crystal  symmetry  case  theory  remark  top zone-centre optical mode [1/cm]
Si5GeSn4  R3m  2 GPa  DFT (r2SCAN)  without LO-TO splitting  472
B20 MnGe  -  5 GPa  CHGNet 0.3.0 (machine-learned potential)  without LO-TO splitting  226
K3NaTh2O6  C2/c  -  DFT (r2SCAN)  without LO-TO splitting  558
CdMg3Te4  Pmm2  -  DFT (r2SCAN)  without LO-TO splitting  275
In4AlP4As  Imm2  -1.5% biaxial strain parallel to (010)  PET-OMAD-S (machine-learned potential)  without LO-TO splitting  407
RbHgTlCl6  P312  -  PET-OMAD-S (machine-learned potential)  without LO-TO splitting  240
β-RuP4  -  -  DFT (r2SCAN)  without LO-TO splitting  529
H5NCl2  Imm2  2 GPa  DFT (LDA)  without LO-TO splitting  3088